Crystal	Symmetry	Theory	Ratio of absorption cross-section to particle volume for a small sphere suspended in water at wavelengths of 400 to 700 nm [μm²/μm³]	Ratio of absorption cross-section to particle volume for a small sphere suspended in water at wavelengths of 700 to 1350 nm [μm²/μm³]
IrNi2Zn6	P-3m1	r2SCAN meta-GGA	19	5.1
Ba2Pd4Sn3Zn	P-4m2	r2SCAN meta-GGA	33	6.0